Simulation summary

According to phonons alone in r2SCAN, at 300 K, tetragonal LaZn2Ga2 (I4/mmm) (spin-orbit: if heavy) has an intrinsic (phonon-limited) resistivity ρe-ph at T = 300 K (r²SCAN plus SOC correction, if any) of 13.74 uOhm cm and an electron MFP at 300 K of 13.1 nm. At the the Boltzmann equation for a metal (on r2SCAN's electron-phonon coupling, with PBEsol's spin-orbit correction) level, tetragonal NaPtGe2As (I4mm) (spin-orbit: if heavy) shows an intrinsic (phonon-limited) resistivity ρe-ph at T = 300 K (r²SCAN plus SOC correction, if any) of 56.53 uOhm cm, a ρph(300 K) along the best-conducting direction (r2SCAN, SOC-corrected where applicable) of 55.63 uOhm cm, a resistivity anisotropy ρ_max/ρ_min (r2SCAN, with any spin-orbit correction) of 1.05, an electron λ_mfp (300 K, r2SCAN, any SOC correction applied) of 4.4 nm, an electron transport relaxation time τtr at 300 K (Drude model, r2SCAN, incl. any SOC correction) of 6.1 fs and a r2SCAN resistivity of a square wire of width 8 nm at 300 K, including any spin-orbit correction of 80.5 uOhm cm.